Task: estimate the r²SCAN+rVV10 result for PtRhSe4 (P2/m).
Answer: n(Pt 5d) per atom summed over filled states 8.4, centroid of the occupied Pt 5d PDOS (E$_F$ = 0) -3.94 eV, n(Rh 4d) per atom summed over filled states 7.9, centroid of the occupied Rh 4d PDOS (E$_F$ = 0) -2.56 eV, n(Se 4p) per atom summed over filled states 4.2 and centroid of the occupied Se 4p PDOS (E$_F$ = 0) -3.45 eV

Task: estimate the r²SCAN+rVV10 result for SrAg$_3$Se$_3$ (R$\bar{3}$, No. 148).
Answer: zz component of the Ag electric-field-gradient tensor in its principal axis system -1.65 ×10²¹ V/m², EFG asymmetry parameter η at the Ag site 0.57, zz component of the Sr electric-field-gradient tensor in its principal axis system 0.10 ×10²¹ V/m², EFG asymmetry parameter η at the Sr site 0.00, size of the Sr NMR quadrupolar coupling C$_Q$ 0.773 MHz and highest pure quadrupole resonance frequency of strontium 0.129 MHz

Q: What does r²SCAN give for tetragonal PbTiO3 (P4mm)?
A: The frequency of the highest polar LO mode is 860 cm^-1.

Task: estimate the r²SCAN result for Mn$_2$Ru$_3$Al (Cmmm, No. 65).
Answer: Drude plasma energy ħΩ_p 3.47 eV, RMS Fermi velocity 3.06 ×10⁵ m/s, electrical resistivity times electron MFP 13.8 ×10⁻¹⁶ Ω m², smallest intraband plasma frequency 2.38 eV, highest plasma frequency ω$_p$ in any direction 4.37 eV and resistivity × MFP along the best axis 9.98 ×10⁻¹⁶ Ω m²

Q: What does PBEsol give for a neutral interstitial H atom in Ti$_3$Ga (Pm$\bar{3}$n, No. 223) (32-atom cell)?
A: The density of states N(E) averaged over approximately E$_F$ ± 0.4 eV is 1.261 states/eV per atom.

Q: What does HSE06, on the structure from r²SCAN, of the electrons alone, at long wavelengths give for orthorhombic perovskite LaInO$_3$?
A: The optical birefringence from the HSE06 hybrid functional is 0.032 and the n (HSE06) is 2.054.

Task: estimate the r²SCAN+rVV10 result for SrAs2O6 (P-31m).
Answer: theoretical density 4.99 g/cm^3, energy above the convex hull of competing phases -97 meV/atom and atomisation energy per atom 4.79 eV per atom

Task: estimate the r²SCAN result for Co$_2$RuAl$_3$ (P4/mmm, No. 123).
Answer: softest optical mode frequency at q = 0 (negative if unstable) 150.3 cm^-1

Task: estimate the r²SCAN result for Ti$_4$SnC$_2$Se (P$\bar{6}$m2, No. 187).
Answer: E$_{form}$ -1.00 eV per atom

Task: estimate the HSE06+BSE result for PtSeSO$_8$ (Cm, No. 8) (+1.6% biaxial strain in the (010) plane).
Answer: energy of the first bright exciton 2.805 eV

Q: What does HSE06 give for KTl$_2$VCl$_6$ (R$\bar{3}$, No. 148)?
A: The computed energy gap is 2.77 eV.

Q: What does r²SCAN+rVV10 give for α-Mg$_3$Sb$_2$ (01$\bar{1}$1) with a tetragonal Ca$_4$As$_2$O (101) overlayer, coincidence cell 2?
A: The work per unit area to separate the interface into two free surfaces is 1.05 J/m², the shortest nearest-neighbor distance across the interface is 1.94 Å and the interface dipole Δ is -1.75 eV.

Task: estimate the r²SCAN result for the RhSn$_2$–AlN (0001) interface.
Answer: interface energy E$_{int}$ 1.97 J/m²

Q: What does r²SCAN give for La$_2$AgZn (Fm$\bar{3}$m, No. 225)?
A: The interband ε$_2$ at 3 eV is 6.9 and the interband ε$_2$ at 5 eV is 7.8.

Task: estimate the r²SCAN result for KGe$_3$TaO$_9$ (P$\bar{6}$c2, No. 188).
Answer: energy separation ΔE to the next valence band 0.02 eV

Q: What does HISS give for Ru$_2$CoPt$_4$Ti (P4/mmm, No. 123) (remark: not the ground state; doubtful)?
A: The average volume per atom is 14.5 Å3/atom.